crystal	symmetry	system	functional	remark	result
Se3Sn2Sr	P-3m1, trigonal	(10-10) slab, 7.4 Å thick	HSEsol	-	surface ionisation energy 5.20 eV
CuErS3Sr	Cmcm, orthorhombic	(001) slab, terminated by a half-occupied layer of SrCuS, with S beneath	r2SCAN meta-GGA	-	specific surface energy 0.71 J/m²
O12Sr4Ti3Zr	P4/mmm, tetragonal	-	r2SCAN meta-GGA	-	average volume of strontium atoms by Bader partitioning 16.1 Å^3; average volume of zirconium atoms by Bader partitioning 9.2 Å^3; average volume of titanium atoms by Bader partitioning 6.8 Å^3; average volume of oxygen atoms by Bader partitioning 13.1 Å^3
LaO3Pt	Pbcm, orthorhombic	at T = 300 K	r2SCAN meta-GGA	-	frequency below which phonons contribute 50% of κL in 100 nm grains 67 cm-1; frequency below which phonons contribute 90% of κL in 100 nm grains 264 cm-1
Ge2LaY	Amm2, orthorhombic	-	r2SCAN meta-GGA	-	stiffness coefficient c11 129 GPa; stiffness coefficient c12 63.6 GPa; stiffness coefficient c13 24.6 GPa; stiffness coefficient c22 134 GPa; stiffness coefficient c23 46.1 GPa; stiffness coefficient c33 145 GPa
CoO7P2Sr	P21/c, monoclinic	-	r2SCAN+U	-	bulk modulus K 72 GPa
CsRbCoBr4	P21/m	-	r2SCAN+U+rVV10	-	E_form -1.49 eV atom⁻¹
Ba5Si8O21	C2/c	electrons	HSE06 hybrid DFT	-	thermopower at 900 K for a doping level of 1e+18 cm⁻³ -531 uV/K; thermopower at 900 K for a doping level of 1e+19 cm⁻³ -334 uV/K; thermopower at 900 K for a doping level of 1e+20 cm⁻³ -148 uV/K
Cd4S4SeZn	R3m, rhombohedral	-	MACE-MPA-0 (machine-learned potential)	without LO-TO splitting	highest Γ-point phonon frequency 287 cm-1
P2Se3Sn6Te	C2/m, monoclinic	-	r2SCAN+rVV10	-	unscreened Drude plasma frequency ħω_p 4.48 eV; unscreened plasma energy (minimum over polarisation directions) 4.08 eV; first (lowest) plasmon energy 0.99 eV; width of the transparent region above the plasmon frequency 0.00 eV; total solar absorptance of an opaque surface 38 %; luminous transmittance of a 10 nm thick film 8 %
AgGaSiSe4	I-4	at 600 K	r2SCAN+rVV10	-	phonon thermal conductivity along the a axis 0.94 W m⁻¹ K⁻¹; lattice thermal conductivity along the b axis 0.94 W m⁻¹ K⁻¹; κL along c 1.1 W m⁻¹ K⁻¹
C6HCl4NO2	P-1, triclinic	-	r2SCAN+rVV10	-	average C Bader charge 0.16 e; average H Bader charge 0.14 e; average O Bader charge -0.45 e; average N Bader charge 0.43 e; average Cl Bader charge -0.16 e
AlB2-type LuB2	P6/mmm	(10-11) surface	r2SCAN meta-GGA	-	specific surface energy 2.19 J/m²
LaHIBr	R3m	-	r2SCAN+rVV10 shifted to the HSE06 gap	-	ordinary index no at 589 nm (E ⊥ c) 2.22; index of refraction for c-polarized light (589 nm) 2.17
Cu4Sr3Zn4	Immm, orthorhombic	-	r2SCAN meta-GGA	-	3d-projected electron count per Cu site in the occupied bands 9.9; centre of gravity of the occupied Cu 3d states with respect to the Fermi energy -3.02 eV; 3d-projected electron count per Zn site in the occupied bands 10; centre of gravity of the occupied Zn 3d states with respect to the Fermi energy -7.42 eV
Cr2FO3	Amm2, orthorhombic	-	r2SCAN meta-GGA	-	density ρ 4.77 g/cm³; energy above the convex hull of competing phases 7 meV atom⁻¹; E_coh 5.18 eV atom⁻¹; DOS at EF 0.19 per eV per atom
AlAs6In5	P-1, triclinic	-	DFT-LDA	-	electronic density of states near the Fermi level (within about 0.4 eV) 0.496 states/eV per atom
Co3Ga16Tb4	P4/mmm, tetragonal	-	r2SCAN meta-GGA	-	wavelength of the dip in R(λ) 580 nm; reflectivity at the dip 57 %
ClMnS2Sb	Pnma, orthorhombic	(010) slab, 3.8 Å thick	GGA-PBEsol	not the ground state	maximum local spin moment 4.205 μ_B
m-O2Zr	-	N(O)–N(O) complex	HSE06 hybrid DFT	N_O–N_O(+6) may not be converged	binding energy Eb for Fermi level at the host's own trapped hole's level (positive = bound) -2.32 eV
chalcopyrite As2CdGe	-	Cd(Ge)	r2SCAN+rVV10 with HSE06 band edges	further charges may be stable	unpaired-spin count for q = -1 1; unpaired-spin count for q = -2 0.00
Br4Cs2O2U	P21/c, monoclinic	-	r2SCAN+SOC	The holes are so heavy that they may hop rather than move in bands, which the calculation assumes	900 K conductivity-to-relaxation-time ratio (undoped) 1.2e-05 ×10¹⁸ per Ω m s
MoSi2 (001) deposited on Ag3AsS4 (010)	-	-	r2SCAN+rVV10	-	d_min (film–substrate) 2.14 Å; interface dipole Δ -0.62 eV
CaNiSi2	Cmcm, orthorhombic	-	HISS	-	calculated band gap 0.00 eV
NbP (101) deposited on BeS (110)	-	-	r2SCAN+rVV10	this method failed a lab check: work of separation	ideal work of separation 0.63 J/m²
CdCu2GeSeTe3	Cm, monoclinic	-	HSE06 hybrid DFT	-	calculated band gap 0.72 eV
F-43m InSb(110) on Fm-3m SrSe(100)	-	-	r2SCAN+rVV10 with HSE06 band edges	-	Ev(InSb) - Ev(SrSe) 1.43 eV; Ec(InSb) - Ec(SrSe) -1.42 eV
O4WY	Cmmm, orthorhombic	-	r2SCAN meta-GGA	-	lowest zone-center optical phonon frequency (negative if imaginary) 19.58 cm-1
GaN	-	Cr(i)	r2SCAN with HSE06 band edges	further charges may be stable	emission bandwidth at 300 K for hole capture by a center of charge +2 0.54 eV
CoCsLaO4	P21/m, monoclinic	-	HSE06 hybrid DFT	-	calculated band gap 3.07 eV
As3Fe2P5Si8	P1, triclinic	-	r2SCAN meta-GGA	-	E_form -0.20 eV atom⁻¹
C17H17ClN2O2	Pc	-	r2SCAN+rVV10	-	energy above hull (E_hull) 260 meV atom⁻¹; E_coh 4.91 eV atom⁻¹; density ρ 1.45 g/cm³